DFT results

[r2SCAN+rVV10] Mg7InBi6 (space group R3): formation energy relative to the convex hull = 102 meV atom⁻¹, E_coh per atom = 2.35 eV per atom, DOS at EF = 0.34 per eV per atom, band-structure Sommerfeld coefficient γ_band = 11.2 mJ/(mol K²), mass per unit volume = 6.08 g/cc, ΔHf (incl. SOC) = -0.177 eV per atom
[PBEsol+DMFT] intermetallic TaCo2Al5 (100) surface (space group I4/mmm, tetragonal), film thickness 7.8 Å: Sommerfeld coefficient γ = 19.200 mJ/(mol K²)
[PET-MAD, harmonic, at constant volume, on a structure that the potential relaxed and DFT didn't] Ir2MoO7 (iridium molybdenum oxide) (space group P21/c, monoclinic): harmonic phonon heat capacity at 298 K calculated with a machine-learned potential = 180 J/(mol K)
[r²SCAN] MoNi12Ge3 (space group P4/mmm): formation energy relative to the convex hull = 28 meV atom⁻¹, E_coh per atom = 4.74 eV per atom, DOS at EF = 0.58 per eV per atom, band-structure Sommerfeld coefficient γ_band = 21.9 mJ/(mol K²), mass per unit volume = 9.45 g/cc
[r²SCAN] intermetallic HfZrRh4Zn2 (space group P4/mmm, tetragonal): formation energy relative to the convex hull = 0.0 meV atom⁻¹, E_coh per atom = 5.47 eV per atom, DOS at EF = 0.17 per eV per atom, band-structure Sommerfeld coefficient γ_band = 3.12 mJ/(mol K²), mass per unit volume = 11.08 g/cc, ΔHf (incl. SOC) = -0.875 eV per atom
[PBEsol+DMFT] Ti3V3C5N (space group P4/mmm, tetragonal): Sommerfeld coefficient γ = 16.87 mJ/(mol K²)
[PBEsol+DMFT] intermetallic Mo3Ag (space group Pm-3n, cubic): Sommerfeld coefficient γ = 7.612 mJ/(mol K²)
[r2SCAN+rVV10] glassy IGO (In:Ga = 66:34) (remark: a learned potential made the glass): S_vib(300 K) = 2.59 k_B per atom, zero-point energy = 63.6 meV atom⁻¹